Fe2Ni (space group Fd-3m); EAM (force field); volume of the conventional unit cell (24 atoms) 265.2 Å³
Pb2AlNbO6 (space group Pmm2); DFT-HSE06; cell volume V (10 atoms) 122.5 Å³; volume per atom 12.25 Å³
WC-type NbN (space group P-6m2); DFT-r2SCAN; unit-cell volume (2 atoms) 21.72 Å³
ordered CdSe0.25S0.25Te0.5 (space group I-4); DFT-r2SCAN; volume of the unit cell 495.0 Å³; number of atoms in the cell 16; volume per atom 30.94 Å³
Co2Fe6VO8(PO4)3 (space group Pm); r2SCAN+U; unit cell volume (32 atoms) 363.5 Å³
Cu3Ni (space group Pmm2); MACE-MPA-0 (machine-learned potential); cell volume (4 atoms) 46.71 Å³; volume per atom 11.68 Å³
face-centered cubic Pd; DFT-r2SCAN; volume of the unit cell (4 atoms) 59.95 Å³; volume per atom 14.99 Å³
In4CO4 (space group Cmc21); DFT-PBEsol; cell volume V 665.1 Å³; number of formula units Z 4; volume per atom 18.47 Å³